Simulation summary

Task: estimate the r2SCAN result for a ZrIr2 contact to c-BN(001).
Answer: interfacial energy σ 3.49 J m⁻²

Q: What does r2SCAN give for a cobalt disilicide contact to cadmium sulfide (000-1)?
A: The interfacial energy σ is 1.55 J m⁻².

Q: What does r2SCAN give for a tantalum contact to aluminum nitride (0001)?
A: The interfacial energy σ is 1.99 J m⁻².

Q: What does r2SCAN give for Nb2Se on AlSb(001)?
A: The interfacial energy σ is 0.52 J m⁻².

Q: What does r2SCAN give for a Gd3Si5 contact to silicon(001), with In segregation?
A: The interfacial energy σ is 1.15 J m⁻².

Task: estimate the r2SCAN result for a pentavanadium trisilicide contact to Ga2AsP(001).
Answer: interfacial energy σ 1.28 J m⁻²

Task: estimate the r2SCAN result for NiGe on diamond(110).
Answer: interfacial energy σ 3.94 J m⁻²

Q: What does r2SCAN give for a Mg2Au contact to 6H-SiC(000-1)?
A: The interfacial energy σ is 1.59 J m⁻².